First-principles data

At the LDA level, CdHgSe2 (P4/mmm) shows a volume of the unit cell of 87.30 Å³, a number of atoms in the cell of 4 and a volume per atom of 21.82 Å³.
At the WC level, Sr2AsBr (#166) shows a cell volume (hexagonal axes) of 385.2 Å³, a number of atoms in the cell of 12 and a volume per atom of 32.10 Å³.
At the r2SCAN level, rubidium manganese bromide (RbMnBr3) (#194) shows a volume of the conventional unit cell (10 atoms) of 315.1 Å³ and a volume per atom of 31.51 Å³.
According to PET-OMat-S (machine-learned potential), LuGdTe2 (#166) has a unit cell volume (hexagonal axes) of 349.3 Å³, a number of formula units Z of 3 and a volume per atom of 29.11 Å³.
According to LDA, MgIn2GeN4 (#6) has a cell volume V of 109.1 Å³ and a number of formula units Z of 1.
At the r2SCAN level, pyrite-type NiS2 (Pa-3) shows a conventional cell volume of 184.7 Å³ and a number of formula units Z of 4.
According to PBE, In3Ga3Al2P8 (#156) has a conventional cell volume (16 atoms) of 366.1 Å³.
At the vdW-DF3-opt2 level, NbSe5 (#2) shows a unit cell volume of 292.4 Å³, a number of atoms in the cell of 12 and a volume per atom of 24.37 Å³.